Calculated properties

DFT (r2SCAN) run on BaSb2O6 (space group P-31m, no. 162), 600 K finished: frequency ω at which the normalized cumulative κL reaches 50% = 74 cm⁻¹, frequency ω at which the normalized cumulative κL reaches 90% = 289 cm⁻¹
DFT (r2SCAN) run on Ba2S3 (space group I41md) finished: Debye-averaged speed of sound = 2.12 km/s, maximum speed of sound in any direction = 4.37 km/s, min. single-crystal sound speed (all directions) = 1.57 km/s, Zac (polycrystalline) = 15.6 MRayl, Cahill–Watson–Pohl κL,min at T = 300 K = 0.43 W m⁻¹ K⁻¹
DFT (r2SCAN) run on Zr13Mg3 (space group Amm2, no. 38) finished: maximum ρλ over the transport axes = 56.0 ×10⁻¹⁶ Ω m²
PBEsol, with HSE06's band energies run on Ag3Rb3As2 (space group R-3m, no. 166) finished: hole transport relaxation time τh = 5 fs, magnitude of the Seebeck coefficient at a hole concentration of 10¹⁸ cm⁻³ in that model = 610 μV K⁻¹, density of states effective mass m*d of holes from HSE06 bands = 2.09 m0, μ(m*_DOS/m0)^(3/2) for holes = 23 cm²/Vs, hole mobility perpendicular to the c axis in a tetragonal, trigonal or hexagonal crystal = 7 cm²/Vs